Computed values

crystal, space group, theory, result
ScNi₅Al₂, I4/mmm, DFT-r2SCAN, mean Bader charge (Sc) 1.54 e; mean Bader charge (Ni) -1.09 e; mean Bader charge (Al) 1.95 e
SrCeTi₂O₆, I-42m, r²SCAN+U, mean Bader charge (Sr) 1.61 e; mean Bader charge (Ce) 2.14 e; mean Bader charge (Ti) 2.22 e; mean Bader charge (O) -1.36 e
Y₂CoRuZn, Imm2, DFT-r2SCAN, mean Bader charge (Y) 1.53 e; mean Bader charge (Co) -0.93 e; mean Bader charge (Ru) -1.67 e; mean Bader charge (Zn) -0.47 e
Ag₂HgGeTe₃S, Cm, r²SCAN+rVV10, mean Bader charge (Ag) 0.22 e; mean Bader charge (Hg) 0.23 e; mean Bader charge (Ge) 0.71 e; mean Bader charge (Te) -0.21 e; mean Bader charge (S) -0.75 e
TiAu₄, I4/m, DFT-r2SCAN, mean Bader charge (Ti) 1.59 e; mean Bader charge (Au) -0.40 e
Ca₂Ga₃, Fdd2, DFT-r2SCAN, mean Bader charge (Ca) 1.33 e; mean Bader charge (Ga) -0.89 e
Na₂CuIrF₇, Imma, DFT-r2SCAN, mean Bader charge (Na) 0.92 e; mean Bader charge (Cu) 1.42 e; mean Bader charge (Ir) 1.73 e; mean Bader charge (F) -0.71 e
Mo₂Mn₂₁C₆, Fm-3m, DFT-r2SCAN, mean Bader charge (Mo) 0.26 e; mean Bader charge (Mn) 0.40 e; mean Bader charge (C) -1.49 e
BaAg₂GeSe₄, I222, r²SCAN+rVV10, mean Bader charge (Ag) 0.29 e; mean Bader charge (Ba) 1.49 e; mean Bader charge (Ge) 1.04 e; mean Bader charge (Se) -0.78 e
CoAuTe₂, R-3m, DFT-r2SCAN, mean Bader charge (Co) 0.20 e; mean Bader charge (Au) -0.17 e; mean Bader charge (Te) -0.01 e
Sr₂Pd₄Sn₃Bi, P-4m2, DFT-r2SCAN, mean Bader charge (Sr) 1.44 e; mean Bader charge (Pd) -0.83 e; mean Bader charge (Sn) 0.16 e; mean Bader charge (Bi) -0.03 e
Pu₃Au₄Zn₂, C2/m, DFT-r2SCAN, mean Bader charge (Pu) 1.39 e; mean Bader charge (Au) -1.08 e; mean Bader charge (Zn) 0.08 e
Mg₂AlCr₃S₈, R-3m, DFT-r2SCAN, mean Bader charge (Mg) 1.67 e; mean Bader charge (Al) 2.37 e; mean Bader charge (Cr) 1.44 e; mean Bader charge (S) -1.25 e
WMo, Fd-3m, DFT-r2SCAN, mean Bader charge (W) -0.15 e; mean Bader charge (Mo) 0.15 e
Sc4MgAg5, P4/mmm, DFT-r2SCAN, mean Bader charge (Sc) 1.55 e; mean Bader charge (Mg) 1.52 e; mean Bader charge (Ag) -1.54 e
Ti₂TaRh₃, P2/m, DFT-r2SCAN, mean Bader charge (Ti) 1.44 e; mean Bader charge (Ta) 1.01 e; mean Bader charge (Rh) -1.30 e
Sr₅Pa₅O₁₈, P-1, DFT-r2SCAN, mean Bader charge (Sr) 1.64 e; mean Bader charge (Pa) 2.94 e; mean Bader charge (O) -1.27 e
ScTiRuO6, P-31c, DFT-r2SCAN, mean Bader charge (Sc) 2.19 e; mean Bader charge (Ti) 2.34 e; mean Bader charge (Ru) 2.13 e; mean Bader charge (O) -1.11 e
Rb3VO3Se, P21/m, DFT-r2SCAN, mean Bader charge (Rb) 0.84 e; mean Bader charge (V) 2.06 e; mean Bader charge (O) -1.13 e; mean Bader charge (Se) -1.20 e
AuVTe₄, P2/m, r²SCAN+rVV10, mean Bader charge (Au) -0.27 e; mean Bader charge (V) 1.15 e; mean Bader charge (Te) -0.22 e
Sc6Ga5Sb, Cmmm, DFT-r2SCAN, mean Bader charge (Sc) 1.29 e; mean Bader charge (Ga) -1.26 e; mean Bader charge (Sb) -1.49 e
BaLa₂NbN₄, Cmcm, DFT-r2SCAN, mean Bader charge (Ba) 1.32 e; mean Bader charge (La) 1.73 e; mean Bader charge (Nb) 2.07 e; mean Bader charge (N) -1.71 e
CrMn₂Ru, Fm-3m, DFT-r2SCAN, mean Bader charge (Cr) 0.40 e; mean Bader charge (Mn) 0.37 e; mean Bader charge (Ru) -1.13 e
MgRuCuGa, Pmmm, DFT-r2SCAN, mean Bader charge (Mg) 1.59 e; mean Bader charge (Ru) -1.13 e; mean Bader charge (Cu) -0.55 e; mean Bader charge (Ga) 0.09 e